{"compound": "thallium mononitrate-III(010)", "space_group": "Pnma", "system": "half a plane of Tl termination above O, N₂O₄, O, 2 Tl and O, from the bulk band edges", "method": "DFT-r2SCAN", "valence band maximum below the vacuum level [eV]": 6.2}
{"compound": "O₈PbZr₃(114)", "space_group": "I4̄2m", "system": "O (out of 3 O) termination above O, half a plane of O and 2 Zr, from the bulk band edges", "method": "DFT-r2SCAN", "valence band maximum below the vacuum level [eV]": 7.8}
{"compound": "Cs₃P₂S₈Sm(101)", "space_group": "P2₁/c", "system": "Cs (out of CsS) termination above half a plane of S, S, S (out of CsS), CsS, 2 P (out of CsP₂S), CsS (out of CsP₂S), Sm, 2 S, Cs (out of CsS), 2 S, half a plane of S, S, S (out of CsS) and 2 S, from the bulk band edges", "method": "r2SCAN+rVV10", "remark": "4f levels left out", "valence band maximum below the vacuum level [eV]": 4.6}
{"compound": "Sr3InP3", "space_group": "Pnma", "system": "(001) surface, ending in Sr over Sr and P, from the bulk band edges", "method": "DFT-HSE06", "valence band maximum below the vacuum level [eV]": 2.6}
{"compound": "SrSbF5", "space_group": "Pbcm", "system": "(010) surface, ending in 2 F over Sb, from the bulk band edges", "method": "DFT-r2SCAN", "valence band maximum below the vacuum level [eV]": 7.4}
{"compound": "O₂SnZn(010)", "space_group": "Pca2₁", "method": "DFT-r2SCAN", "valence band maximum below the vacuum level [eV]": 5.7}
{"compound": "Ca2BeZn3P4", "space_group": "P-3m1", "system": "(02-21) surface", "method": "DFT-r2SCAN", "valence band maximum below the vacuum level [eV]": 4.0}
{"compound": "Mg₂O₄Ru(001)", "space_group": "P4₁22", "method": "DFT-r2SCAN", "valence band maximum below the vacuum level [eV]": 4.1}
{"compound": "MoSe2", "space_group": "P31m", "system": "(10-10) surface", "method": "r2SCAN+rVV10", "valence band maximum below the vacuum level [eV]": 5.6}
{"compound": "zircon-type lutetium vanadate(110)", "system": "2 O termination above LuV, from the bulk band edges", "method": "DFT-HSE06", "valence band maximum below the vacuum level [eV]": 9.1}
{"compound": "S₃SiSn(010)", "space_group": "P2₁/c", "system": "Sn termination above S and S, from the bulk band edges", "method": "DFT-HSE06", "valence band maximum below the vacuum level [eV]": 5.3}
{"compound": "Ba₃O₆Sc₂(103)", "space_group": "I4/mmm", "system": "Ba termination above 2 O, from the bulk band edges", "method": "DFT-r2SCAN", "valence band maximum below the vacuum level [eV]": 3.2}
{"compound": "F₃NSr₃(210)", "space_group": "Pm3̄m", "system": "SrF₂ termination above Sr₂NF, from the bulk band edges", "method": "DFT-r2SCAN", "valence band maximum below the vacuum level [eV]": 2.4}
{"compound": "MgO₁₀V₄(011̄)", "space_group": "P1̄", "system": "O (out of VO) termination above V (out of VO) and O, from the bulk band edges", "method": "r2SCAN+U", "valence band maximum below the vacuum level [eV]": 7.3}
{"compound": "B₃O₉RbZn₄(102̄)", "space_group": "P2/c", "method": "DFT-r2SCAN", "valence band maximum below the vacuum level [eV]": 5.3}
{"compound": "botallackite (dicopper chloride trihydroxide)", "system": "(121) surface plane, 3 O termination above H₃Cl, from the bulk band edges", "method": "DFT-HSE06", "valence band maximum below the vacuum level [eV]": 7.1}
{"compound": "Ba₃P₂ (tribarium diphosphide)", "space_group": "I4̄2d", "system": "(001) surface plane, 2 Ba termination above 2 P, from the bulk band edges", "method": "DFT-HSE06", "valence band maximum below the vacuum level [eV]": 3.0}
{"compound": "Ca₂MoO₄(010)", "space_group": "Pbca", "system": "O termination above Ca, from the bulk band edges", "method": "r2SCAN+U", "valence band maximum below the vacuum level [eV]": 4.5}
{"compound": "Rb2Cu(H2P2O7)2·2H2O", "space_group": "P-1", "system": "(010) surface, ending in half a plane of O over H, from the bulk band edges", "method": "DFT-HSE06", "valence band maximum below the vacuum level [eV]": 8.4}
{"compound": "BeCu₂S₄Si(102)", "space_group": "I4̄2m", "method": "DFT-r2SCAN", "valence band maximum below the vacuum level [eV]": 5.5}
{"compound": "HgZn2Te3", "space_group": "Imm2", "system": "(010) surface, 6.6 Å film", "method": "DFT-r2SCAN", "valence band maximum below the vacuum level [eV]": 5.2}
{"compound": "AuInTe₂", "system": "neutral tellurium antisite on the indium site (Te_{In}) in a sheet, 32-atom cell", "method": "DFT-PBEsol", "valence band maximum below the vacuum level [eV]": 4.8}
{"compound": "Ba₃O₉Sc₄(011̄2)", "space_group": "R3̄m", "system": "BaO termination above O, from the bulk band edges", "method": "DFT-r2SCAN", "valence band maximum below the vacuum level [eV]": 4.2}
{"compound": "AgF₈La₂(010)", "space_group": "C2/m", "system": "F termination above La, from the bulk band edges", "method": "DFT-r2SCAN", "valence band maximum below the vacuum level [eV]": 7.1}